DFT results

At the r²SCAN level, Pt3Tl2 [P63/mmc] shows an elastic shear modulus of 48.9 GPa, an elastic modulus (E) of 130 GPa, a Poisson's ratio of 0.33, a D_calc of 16.8 g/cm³, a B of 126 GPa and an AU of 0.69. According to r²SCAN, Sc2Mg2Hf [I4/mmm] has an elastic shear modulus of 38.0 GPa, an elastic modulus (E) of 93.4 GPa, a Poisson's ratio of 0.23, a D_calc of 4.55 g/cm³, a B of 57.4 GPa and an AU of 2.1. According to r²SCAN, La2W2O9 [P-1] has an elastic shear modulus of 43 GPa and an elastic modulus (E) of 112 GPa. According to r²SCAN, Ca3Co2Sn7 [Cmmm] has an elastic shear modulus of 19 GPa and an elastic modulus (E) of 52 GPa. According to r²SCAN, Co2S3 [R-3c] has an elastic shear modulus of 96.7 GPa, an elastic modulus (E) of 237 GPa, a Poisson's ratio of 0.23, a D_calc of 5.10 g/cm³, a B of 144 GPa and an AU of 0.33. Measurements on Co2S3 (phase not stated) find a density of 4.8 g/cm³. At the r2SCAN+rVV10 level, Cd(XeF2)(BF4)2 [P21/c] shows an elastic shear modulus of 12.9 GPa, an elastic modulus (E) of 33.2 GPa, a Poisson's ratio of 0.29, a D_calc of 3.97 g/cm³, a B of 24.5 GPa and an AU of 1.2. At the r²SCAN level, CoPS [Pca21] shows an elastic shear modulus of 138 GPa, an elastic modulus (E) of 321 GPa, a Poisson's ratio of 0.16, a D_calc of 5.13 g/cm³, a B of 159 GPa and an AU of 0.21. Measurements on CoPS (pyrite-type derivative) find a density of 5.08 g/cm³ (298 K, tetragonal, X-ray density). According to r²SCAN, La2MgPtO6 [P21/c] has an elastic shear modulus of 71.3 GPa, an elastic modulus (E) of 186 GPa, a Poisson's ratio of 0.30, a D_calc of 7.89 g/cm³, a B of 156 GPa and an AU of 0.35. At the r²SCAN level, Ba2Pd4ZnGa3 [P-4m2] shows an elastic shear modulus of 19.3 GPa, an elastic modulus (E) of 53.4 GPa, a Poisson's ratio of 0.38, a D_calc of 7.64 g/cm³, a B of 75.1 GPa and an AU of 1.2. At the r2SCAN+rVV10 level, CuCdGaS3 [C2221] shows an elastic shear modulus of 27 GPa and an elastic modulus (E) of 73 GPa. According to r²SCAN, Mg3Rh3Ga2B [P-62m] has an elastic shear modulus of 58.3 GPa, an elastic modulus (E) of 152 GPa, a Poisson's ratio of 0.30, a D_calc of 6.97 g/cm³, a B of 128 GPa and an AU of 0.25. According to r²SCAN, La6MoO12 [R-3] has an elastic shear modulus of 54 GPa and an elastic modulus (E) of 141 GPa. According to r²SCAN, GaAlO3 [Pna21] has an elastic shear modulus of 98.3 GPa, an elastic modulus (E) of 255 GPa, a Poisson's ratio of 0.30, a D_calc of 5.04 g/cm³, a B of 209 GPa and an AU of 0.14. At the r²SCAN level, Sc2Fe3Ir [P63/mmc] shows an elastic shear modulus of 74 GPa and an elastic modulus (E) of 186 GPa. According to r2SCAN+rVV10, Cd(CH4N2S)2(SCN)2 [P-1] has an elastic shear modulus of 9.4 GPa, an elastic modulus (E) of 24.4 GPa, a Poisson's ratio of 0.31, a D_calc of 2.19 g/cm³, a B of 18.7 GPa and an AU of 1.8. At the r2SCAN+U+rVV10 level, RbMnBr3 [P63cm] shows an elastic shear modulus of 6.6 GPa, an elastic modulus (E) of 17.7 GPa, a Poisson's ratio of 0.34, a D_calc of 4.11 g/cm³, a B of 19.0 GPa and an AU of 2.4. Measurements on RbMnBr3 (CsNiCl3 type, P63/mmc) find a density of 3.98 g/cm³ (298 K, pycnometry).